Simulation summary

Q: What does r²SCAN give for LaPd4In2 (space group I4/mmm)?
A: The resistivity at 300 K (a) is 15 μΩ cm and the resistivity at 300 K (c) is 17 μΩ cm.

Q: What does GGA-PBEsol give for the V-Fe-Ni compound VFe$_{2}$Ni (space group P4/mmm)?
A: The resistivity at 300 K (a) is 18 μΩ cm and the resistivity at 300 K (c) is 18 μΩ cm.

Q: What does r²SCAN give for the Y-V-Ru compound Y$_{2}$VRu$_{3}$ (space group P6$_{3}$/mmc)?
A: The resistivity at 300 K (a) is 100 μΩ cm and the resistivity at 300 K (c) is 100 μΩ cm.

Q: What does r²SCAN give for HoCo2Si2 (space group No. 139)?
A: The resistivity at 300 K (a) is 17 μΩ cm and the resistivity at 300 K (c) is 8.3 μΩ cm.